DFT-LDA gives CaIrPtSi2 (P4/nmm) a density of states N(E) averaged over approximately E_F ± 0.4 eV of 0.367 states/eV per atom.

r2SCAN+U predicts that pyrochlore Er2Mn2O7 (remark: 4f levels left out) has an energy above the ground-state hull of 0.0 meV per atom, a mass per unit volume of 7.74 g cm⁻³ and a M_tot (excl. 4f) of 6 μB per formula unit.

r2SCAN meta-GGA predicts that Pt3Sb (I4/mmm) has a mean Bader charge on platinum atoms of -0.34 e and a mean Bader charge on antimony atoms of 1.03 e.

r2SCAN meta-GGA gives Nb2GaSn3 (Fdd2, No. 43) (lattice fixed to that of Nb2Sn3Pb) a nearest-neighbor distance averaged over all atoms of 2.894 Å and a mean distance between the gallium site and the 15 closest atoms of 3.408 Å.

r2SCAN meta-GGA gives Ta5N6 (P6_3/mcm, No. 193) a √⟨u²⟩ per Cartesian component for Ta at 298 K of 0.050 Å and a √⟨u²⟩ per Cartesian component for N at 298 K of 0.058 Å.

r2SCAN meta-GGA gives Fe9Si (R-3m, No. 166) a largest atomic magnetic moment of 2.76 Bohr magnetons, a spontaneous magnetization of 2.28 T, an abs(P(E_F)) of 36 % and a lowest energy among non-FM spin configurations, referenced to FM of 34 meV per magnetic atom.

r2SCAN meta-GGA gives ScAlN2 (Pna21) a formation enthalpy of -1.73 eV atom⁻¹.

r2SCAN+rVV10 with HSE06 band edges predicts that N incorporated on the Se sublattice (N_Se) in orthorhombic BiSbSe3 (Pnma, No. 62) (4c position, (x, y, z) = (0.21, 0.25, 0.3), growth chemical potentials minimizing the defect's E_form) has a formation energy in the +2 charge state with the Fermi level at the valence band maximum of 3.00 eV, a formation energy in the +1 charge state with the Fermi level at the valence band maximum of 3.10 eV and a formation energy in the -1 charge state with the Fermi level at the valence band maximum of 3.38 eV.